DFT results

Within r²SCAN, PdAu2 (P-3m1) is found to have a total spin moment per formula unit of 0.00 μB. CaZnTeSe (#156) was studied in r2SCAN+rVV10, where its total spin moment per formula unit equals 0.00 μB. AgIrF6 (#148) was studied in r2SCAN+rVV10, where its total spin moment per formula unit equals 2.0 μB. RbNbTeO6 (#46) was studied in r²SCAN, where its total spin moment per formula unit equals 0.00 μB. YCoAl2 (#63) was studied in r²SCAN, where its total spin moment per formula unit equals 0.00 μB. CsRb2CrF6 (#225) was studied in GGA-PBEsol (remark: another spin order may be lower), where its total spin moment per formula unit equals 3.0 μB. lead aluminate (PbAl2O4) (#4) was studied in r²SCAN, where its total spin moment per formula unit equals 0.00 μB. Within GGA-PBEsol, CoPt4Zn (P4/mmm) is found to have a total spin moment per formula unit of 2.69 μB.